At the r2SCAN+U, harmonic level, Fe5O8 (space group P43212) (element: Fe) shows an RMS displacement of Fe along one axis at 298 K (r2SCAN+U) of 0.07 Å.
At the r2SCAN level, CaGeIn (space group C2/m, no. 12) shows a PDOS(E_F) of calcium 3d orbitals per eV per atom of Ca of 0.19, a PDOS(E_F) of indium 5s orbitals per eV per atom of In of 0.090, a PDOS(E_F) of indium 5p orbitals per eV per atom of In of 0.14, a PDOS(E_F) of germanium 4s orbitals per eV per atom of Ge of 0.037 and a PDOS(E_F) of germanium 4p orbitals per eV per atom of Ge of 0.16.
According to HSE06+D3, the neutral point defect V_H in gamma-H4IN (48 atoms per supercell) has a computed widest band gap in the vicinity of the Fermi level of 2.833 eV, a computed HOMO-LUMO gap of 1.777 eV, a total spin moment per cell of 1 μ_B and a largest local magnetic moment (spin contribution) of 0.433 μ_B.
According to r2SCAN+U, CoFe10Mg4O20 (space group I4_1/a, no. 88) has a volume of 10.8 Å3/atom.
At the r2SCAN level, Ho3PrS6 (space group P2_1/m, no. 11) (600 K) shows an intragrain lattice thermal conductivity along a for a grain size of 100 nm of 1.1 W/mK, a b-axis lattice thermal conductivity of a single 100 nm grain of 1.9 W/mK and a lattice thermal conductivity along the c axis within a single 100 nm grain of 1.4 W/mK.
According to AM05, SSe3Sn5Te (space group R3m, no. 160) (remark: doubtful: it includes the strain energy of another functional's geometry) has a formation energy from the elements of -0.38 eV per atom.
At the HSE06 level, Cl6Fr2Pt (space group Fm-3m, no. 225) shows a computed E_g (direct) of 3.38 eV, a computed energy gap including spin-orbit interaction of 3.20 eV and a computed minimum direct band gap with spin-orbit coupling of 3.20 eV.
At the r2SCAN+rVV10 shifted to the HSE06 gap level, NaTl2PaSe4 (space group P2/m) shows a refractive index for 589 nm light polarised at an angle of 28° to the a-axis of 2.77, an index of refraction for b-polarized light (589 nm) of 2.97 and a refractive index n for 589 nm light polarised at 11° to the c axis of 3.28.
According to HSE06, Ba3CrO9Zr2 (space group C2/m, no. 12) has an optical permittivity ε_opt of 4.87, an index of refraction (n) of 2.21, a birefringence Δn of 0.084, a reflectance R (hν < E_g) of 0.141 and an optical polarizability of 27.9 Å³ per formula unit.
According to r2SCAN+rVV10 with HSE06 band edges, Cu on Ti's site in CuTiPSe5 (space group P-1) (site 2i at 0.23 0.5 0.5, in the growth that favours it most) (remark: further charges may be stable) has a defect formation energy of the 0 charge state for E_F at the valence band edge of 1.33 eV, a defect formation energy of the -1 charge state for E_F at the valence band edge of 1.38 eV, a defect formation energy of the -2 charge state for E_F at the valence band edge of 2.10 eV and a defect formation energy of the -3 charge state for E_F at the valence band edge of 3.29 eV.
According to r2SCAN+rVV10, RbTlCdI4 (space group P21/m) has a computed E_g (direct) of 3.20 eV and a computed energy gap including spin-orbit interaction of 2.80 eV.
According to r2SCAN, the (101) surface of Y5Mg4Al (space group P4/mmm) (ending in YMg over YMg and YAl) has a specific surface energy of 1.14 J/m².
At the LC-ωPBE level, Li3As (space group P63/mmc) shows a computed energy gap of 5.35 eV.
At the r2SCAN+U level, CrHO5P (space group P-1, no. 2) shows a Drude plasma frequency of 0.25 eV, a √⟨v_F²⟩ of 0.86 ×10⁵ m/s, a ρλ of 743 ×10⁻¹⁶ Ω m², a lowest plasma frequency ω_p of 0.16 eV, a ħω_p (max) of 0.34 eV and a ρ_0λ along the best axis of 447 ×10⁻¹⁶ Ω m².
According to PET-OMat-S (machine-learned potential), Co3Fe3Si3TaTi2 (space group Imm2, no. 44) has a volume of 12.0 Å3/atom.
At the r2SCAN level, YZrCu (space group C2/m) shows a shortest Zr–Cu distance of 2.79 Å and a shortest Y–Cu distance of 2.84 Å.
According to HSE06+SOC, electron transport in copper(I) vanadate (space group I-42m, no. 121) has a peak relaxation-time-normalized power factor at room temperature of 9.6 ×10¹⁰ W/(m K² s), a peak relaxation-time-normalized power factor at 600 K of 26 ×10¹⁰ W/(m K² s) and a peak relaxation-time-normalized power factor at 900 K of 39 ×10¹⁰ W/(m K² s).
At the r2SCAN level, Be2Te3Zn (space group Cc, no. 9) (remark: signs depend on the cell's orientation) shows an ionic part of the EO coefficient r33 of 0.47 pm/V, an ionic part of the EO coefficient r21 of 0.27 pm/V, an ionic part of the EO coefficient r62 of 0.32 pm/V, an ionic part of the EO coefficient r11 of -0.36 pm/V, an ionic part of the EO coefficient r51 of -0.20 pm/V and an ionic part of the EO coefficient r23 of -0.20 pm/V.
According to r2SCAN with HSE06 band edges, the point defect V_Ge in K2NiF4-type calcium orthogermanate (in the growth limit that most favours this defect) has a formation energy for E_F in the middle of the band gap of 1.97 eV.
According to r2SCAN, AgSTl (space group Pnma, no. 62) has a mean energy of the filled sulfur 3p states measured from the valence band edge of -2.77 eV.
At the r2SCAN+U+rVV10 level, Mn(NH2SO3)2·4H2O (space group P21/c) shows an electron DOS mass m_de of 0.31 m0, an electron effective density of states (Nc) at room temperature of 4.4e+18 cm⁻³, an energy separation to the next conduction band of the same spin of 0.59 eV, an exchange splitting between the conduction band minima of the two spin channels of 0.19 eV, a hole effective mass of 9.9 m0 and a m_h* (DOS) of 5.2 m0.
According to PBEsol, In2La4O (space group I4/mmm, no. 139) has a volume of 28.7 Å3/atom.
At the r2SCAN+U level, Ge3MoO6 (space group R-3, no. 148) shows a max. atomic moment of 1.70 μ_B, a magnetic polarization J of 0.00 T and a FM stabilisation energy against the most favourable competing order of -7 meV per magnetic atom.
According to r2SCAN+rVV10, C12H12F3NO3S (space group P1, no. 1) has a G of 5.4 GPa, a Young's modulus E of 14.3 GPa, a Poisson's ratio of 0.32, a mass density of 1.70 g/cm^3, a bulk modulus B of 12.6 GPa and a universal elastic anisotropy index of 1.8.
According to r2SCAN, N2Nd4Se3 (space group C2/c, no. 15) has an optical permittivity ε_opt of 7.10, a vibrational part of the static dielectric constant of 12.1, an index of refraction (n) of 2.67, a birefringence Δn of 0.074, a reflectance R (hν < E_g) of 0.206 and an optical polarizability of 34.8 Å³ per formula unit.
At the r2SCAN+rVV10 level, Pnma Mg2SiO4(100) on I-42d CuBS2(103) shows a work of separation W_sep of 0.74 J/m², a minimum atom–atom distance between film and substrate of 1.93 Å and an interface dipole potential step ΔV of -1.72 eV.
At the r2SCAN level, Cu2Ge4NbV (space group P4mm, no. 99) shows an average volume of niobium atoms by Bader partitioning of 14.4 Å3, an average volume of vanadium atoms by Bader partitioning of 10.9 Å3, an average volume of copper atoms by Bader partitioning of 12.1 Å3 and an average volume of germanium atoms by Bader partitioning of 16.7 Å3.
At the r2SCAN level, CuGa2MnPt2Ti2 (space group P-4m2, no. 115) shows a frequency of the uppermost Ga NQR line of 3.76 MHz.
According to r2SCAN, Pd2Pt5Sb (space group Pbam, no. 55) has an ε_2^inter(3 eV) of 13 and an ε_2^inter(5 eV) of 6.4.
According to HSE06, Ca vacancy in CaF2 (space group Fm-3m) has a luminescence band width at room temperature for capture of an electron by the defect with charge -1 of 1.17 eV.
At the r2SCAN+rVV10 level, Co3Ge3KLa (space group P4/nmm, no. 129) (NM calculation) shows a mass density of 5.76 g/cm^3, an atomization energy per atom of 4.36 eV per atom and a Fermi-level density of states of 0.625 per eV per atom.
At the r2SCAN with HSE06 band edges level, the point defect V_O in hafnia (space group P4_2/nmc, no. 137) (remark: further charges may be stable) shows a full width at half maximum of the emission band at room temperature for hole capture at charge 0 of 0.66 eV.